Simulation summary

* Ba₂AlAsO₆ (Fm3̄m): HSEsol unit cell volume 455.9 Å³, number of atoms in the cell 40
* Na₂MgCl₄ (I4̄2d): r2SCAN+rVV10 unit cell volume (Z = 4) 696.6 Å³, volume per atom 24.88 Å³
* LaInSe₃ (Pnma): r2SCAN+rVV10 cell volume (Z = 8) 1124 Å³
* LaThTaO6 (P321): r²SCAN unit cell volume (Z = 3) 396.9 Å³